With r²SCAN+rVV10, we obtain for amorphous Al$_{0.67}$B$_{0.33}$O$_{x}$N$_{y}$ (N/(N+O) = 0.24) (remark: a learned potential made the glass) a longitudinal sound velocity v$_{l}$ of 7.80 km s⁻¹ and a shear wave velocity of 4.26 km s⁻¹.
Calculations on rhombohedral LaAlO$_{3}$ (-1% strain applied along the [11$\bar{2}$0] axis) with r2SCAN yield a total energy per atom referenced to zero strain of 0.824 meV per atom and a σ (uniaxial, tension positive) of -2.598 GPa.
Calculations on Pd4Pt3Zn2 in C2/m with r2SCAN yield a calculated electronic band gap of 0.00 eV.
With HSE06, we obtain for BaMn2V2O8 in I41/acd a largest sphere-integrated Mn moment magnitude of 4.17 μB.
Calculations on C6H15NO2 in P-1 with HSE06 yield a calculated minimum direct band gap of 6.90 eV and a calculated band gap including spin-orbit coupling of 6.78 eV.
With r²SCAN+rVV10, we obtain for monoclinic Pb$_{2}$HgO$_{2}$I$_{2}$ in C2/m, #12 an effective mass of electrons of 0.45 m0.
With r2SCAN, we obtain for orthorhombic Ru$_{3}$IrO$_{8}$ in Immm, #71 (300 K) an upper cut-off frequency enclosing 50% of the integrated spectral thermal conductivity κ(ω) of 91 cm-1 and an upper cut-off frequency enclosing 90% of the integrated spectral thermal conductivity κ(ω) of 211 cm-1.
With LDA, we obtain for tetragonal Mg$_{2}$PdIn in P4/mmm, #123 (remark: without LO-TO splitting) a maximum zone-center phonon frequency (no LO-TO splitting) of 305 cm-1.
Calculations on free carriers (electrons) in tetragonal Hf$_{3}$GeO$_{8}$ in I$\bar{4}$2m, #121 with HSE06 with spin–orbit coupling yield a Seebeck coefficient (1e+18 cm⁻³ doping, 300 K) of -667 μV K⁻¹, a Seebeck coefficient (1e+19 cm⁻³ doping, 300 K) of -469 μV K⁻¹, a Seebeck coefficient (1e+20 cm⁻³ doping, 300 K) of -278 μV K⁻¹ and a Seebeck coefficient (1e+21 cm⁻³ doping, 300 K) of -122 μV K⁻¹.
Calculations on N at the O position in monoclinic V$_{2}$O$_{5}$ in C2/m, #12 (chemical potentials from equilibrium with the compound's decomposition products, position 4i, (x, y, z) = (0.32, 0, 1.0)) with r²SCAN+rVV10 with HSE06 band edges yield a formation energy at the VBM for charge state +2 of 0.35 eV.
With HSE06 with spin–orbit coupling, we obtain for holes in BaHf(PO4)2 in C2/m a Seebeck coefficient (1e+18 cm⁻³ doping, 600 K) of 790 μV K⁻¹, a Seebeck coefficient (1e+19 cm⁻³ doping, 600 K) of 592 μV K⁻¹, a Seebeck coefficient (1e+20 cm⁻³ doping, 600 K) of 394 μV K⁻¹ and a Seebeck coefficient (1e+21 cm⁻³ doping, 600 K) of 198 μV K⁻¹.
Calculations on the orthorhombic KCdCl$_{3}$ (101) surface in Pnma, #62 (Cl-terminated, with K beneath) with r²SCAN+rVV10 yield an E$_{surf}$ of 0.28 J/m².